Simulation summary

1. Mo3Ru [P4/mmm, No. 123]: PET-OMAD-S (machine-learned potential) cell volume V (4 atoms) 59.68 Å³
2. FeCoSi4 [R-3m, No. 166]: MACE-MPA-0 (machine-learned potential) cell volume V (hexagonal axes, 18 atoms) 233.9 Å³, volume per atom 13.00 Å³
3. ZrSiO4 [Cmmm]: rigid-ion Morse (force field) cell volume V 126.2 Å³, number of formula units Z 2
4. Ca2Rh3In [R-3m, No. 166]: r²SCAN cell volume V (hexagonal axes) 344.3 Å³, number of atoms in the cell 18
5. MoCuAsS [R3m]: r²SCAN+rVV10 cell volume V (hexagonal axes) 194.5 Å³, number of atoms in the cell 12
6. Cs3Hg2SnBi [P21/m, No. 11]: r²SCAN cell volume V (Z = 2) 652.3 Å³, volume per atom 46.59 Å³
7. ScTiCo2Si2 [P21/m, No. 11]: r²SCAN cell volume V 330.0 Å³, number of formula units Z 4
8. BiAlO3 [Imma, No. 74]: SevenNet-0 (machine-learned potential) cell volume V (Z = 4) 220.8 Å³
9. PdGeAs2 [P-3m1, No. 164]: r²SCAN+rVV10 cell volume V (Z = 1) 75.72 Å³
10. SrGeSb2O8 [C2/m, No. 12]: SOGGA11 cell volume V (24 atoms) 395.8 Å³
11. Ca3Ni4In4 [I-43m]: PET-OMat-S (machine-learned potential) cell volume V (22 atoms) 475.2 Å³, volume per atom 21.60 Å³
12. CaSn2As2 [R-3m, No. 166]: r²SCAN cell volume V (hexagonal axes, 15 atoms) 396.6 Å³
13. BaCaFe [P21/m, No. 11]: r²SCAN cell volume V (Z = 2) 227.9 Å³
14. Sr2RuS4 [I4/mmm, No. 139]: GGA-PBEsol cell volume V 308.0 Å³, number of formula units Z 2
15. HfGeTe [P4/nmm, No. 129]: SevenNet-l3i5 (machine-learned potential) cell volume V (6 atoms) 129.9 Å³, volume per atom 21.64 Å³
16. LiC5O4NH8 [P1, No. 1]: r²SCAN+D4 cell volume V (Z = 2) 308.6 Å³, volume per atom 8.120 Å³
17. MgYCu2 [P63/mmc, No. 194]: r²SCAN cell volume V 148.1 Å³, number of atoms in the cell 8, volume per atom 18.51 Å³
18. MgZnTh2N4 [Pmma, No. 51]: r²SCAN cell volume V (16 atoms) 224.5 Å³
19. MgHf2C [P63/mmc, No. 194]: r²SCAN cell volume V (8 atoms) 145.8 Å³, volume per atom 18.23 Å³
20. AcCuF6 [R-3m, No. 166]: HSE cell volume V (hexagonal axes) 305.7 Å³, number of atoms in the cell 24
21. Hf3Co2NiSi3 [P3m1]: BEEF-vdW cell volume V (9 atoms) 148.2 Å³
22. HfZr2VS8 [Amm2, No. 38]: GGA-PBEsol cell volume V 540.8 Å³, number of formula units Z 2
23. Hg2InTaO6 [P21/c]: HSE cell volume V 252.2 Å³, number of formula units Z 2
24. Ba8W7MoN24 [P1, No. 1]: HSE cell volume V 670.8 Å³, number of formula units Z 1